{"formula": "TiBi2FeO6", "sg": "R3", "xc": "r²SCAN", "unit-cell volume (hexagonal axes) [Å³]": 382.1, "number of formula units Z": 3}
{"formula": "ordered CdGe₀.₅Si₀.₅As₂", "sg": "I4̄2m", "xc": "BEEF-vdW", "unit-cell volume [Å³]": 420.2, "number of atoms in the cell": 16}
{"formula": "ScAu₂Si₂", "sg": "I4/mmm", "xc": "optPBE-vdW", "unit-cell volume [Å³]": 181.5, "number of atoms in the cell": 10, "volume per atom [Å³]": 18.15}
{"formula": "Mg₃Y₂Mn", "sg": "P4/mmm", "xc": "GGA-PBEsol", "unit-cell volume (Z = 1) [Å³]": 140.1}
{"formula": "CrZrNb₁₀Te₁₆", "sg": "Pm", "xc": "r²SCAN", "unit-cell volume (28 atoms) [Å³]": 756.0}
{"formula": "TiCu5", "sg": "F-43m", "xc": "SevenNet-l3i5 (machine-learned potential)", "unit-cell volume (24 atoms) [Å³]": 308.7}
{"formula": "LiClO₄", "sg": "Pnma", "xc": "LAK", "unit-cell volume (Z = 4) [Å³]": 276.7}
{"formula": "Ba₄CdSi₆", "sg": "P6̄m2", "xc": "GGA-PBE", "unit-cell volume [Å³]": 320.0, "number of atoms in the cell": 11}
{"formula": "Ag₂HgSnSe₂Te₂", "sg": "Fmm2", "xc": "r²SCAN", "unit-cell volume [Å³]": 993.4, "number of formula units Z": 4, "volume per atom [Å³]": 31.04}
{"formula": "C₆H₈Cl₂N₂Ni", "sg": "P2/c", "xc": "r2SCAN+rVV10", "unit-cell volume [Å³]": 407.1, "number of atoms in the cell": 38, "volume per atom [Å³]": 10.71}
{"formula": "Sr₃Lu₂O₂F₈", "sg": "C2/m", "xc": "r²SCAN", "unit-cell volume (Z = 2) [Å³]": 444.0, "volume per atom [Å³]": 14.80}
{"formula": "NiAl₃Ge₃", "sg": "P3̄m1", "xc": "r²SCAN", "unit-cell volume [Å³]": 778.7, "number of atoms in the cell": 42}
{"formula": "ZnIn2S2Se2", "sg": "Cmm2", "xc": "LDA", "unit-cell volume (Z = 2) [Å³]": 337.7}
{"formula": "Na2Br3", "sg": "R-3c", "xc": "PET-MAD-S 1.6 (machine-learned potential)", "unit-cell volume (hexagonal axes, 30 atoms) [Å³]": 845.5}
{"formula": "Ga₃AsSb₂", "sg": "Imm2", "xc": "GGA-PBE", "unit-cell volume [Å³]": 333.7, "number of atoms in the cell": 12}
{"formula": "ordered Al₀.₅Ga₀.₅P", "sg": "P4̄m2", "xc": "PET-OMat-S (machine-learned potential)", "unit-cell volume [Å³]": 83.52, "number of atoms in the cell": 4, "volume per atom [Å³]": 20.88}